{"compound": "Ti5Cr", "space_group": "Cmmm", "method": "HSE12s", "lowest optical phonon at the zone centre (negative if imaginary) [cm⁻¹]": 105.5}